First-principles data

compound & functional & remark & doping limit in cm⁻³ (log10) \\
\hline
germanium with boron and phosphorus concentrations of 10^19.9 and 10^16 cm⁻³ respectively, grown at 900 °C under a hydrogen partial pressure of 10^−4 bar and post-annealed at 600 °C & VASP (PBEsol with hybrid band edges) & in holes, at the solubility limit & 18.73 \\
Be-doped BP (10^19.8 cm⁻³) grown at 1100 °C with an anion share of 0.25 & HSE06 (33% exact exchange in cubic BN) defect energies in mass action & in holes, at the solubility limit & 18.85 \\
Sb-doped MoTe$_2$ (10^18 cm⁻³) grown at 650 °C with an anion share of 0.3 & VASP (PBEsol) & in holes, at the solubility limit & 18.45 \\
SiC (polytype 4H, dopant Al, dopant concentration 10^20.15/cm³, growth temp. 2175 °C, anion share 1) & VASP (PBEsol) & in holes, at the solubility limit & 20.68 \\
Na-doped SnSe (10^19.5 cm⁻³) grown at 700 °C with an anion share of 1 & VASP (PBEsol with hybrid band edges) & in holes, at the solubility limit & 20.44 \\